We ran r2SCAN on PbTe (space group P63mc) (on the lattice of HgTe) and found that its average electron effective mass is 0.44 m_e. In the lab, unstrained PbTe (halite, Fm-3m) shows an electron mass of 0.21 m_e (density-of-states).